First-principles data

Crystal  Symmetry  Theory  EFG tensor eigenvalue Vzz for Co [×10²¹ V/m²]  Asymmetry parameter of the electric field gradient at Co  abs(CQ) for Co [MHz]  Co NQR frequency ν_NQR (highest line) [MHz]
Y3Co4B4C3  I4/mmm, No. 139  DFT (r2SCAN)  3.62  0.40  36.7  7.74